When Sc4Zn3Ge (R-3m) is calculated with r²SCAN, the resistivity times mean free path along worst axis is 17.7 ×10⁻¹⁶ Ω m². We ran r2SCAN+U+rVV10 on NiO (Fm-3m) and found that its bulk modulus is 219 GPa. Experiment gives it a bulk modulus of 205 GPa. When the Pnma NiGe (101)/Fd-3m Bi2Sn2O7 (110) contact is calculated with r2SCAN+rVV10 with HSE06 band edges (remark: this method failed a lab check: a barrier's change between two metals on one substrate), the hole barrier is 2.27 eV. When MgBi2 (#12) is calculated with r2SCAN+rVV10, the mean Bader charge (Mg) is 1.47 e and the mean Bader charge (Bi) is -0.73 e.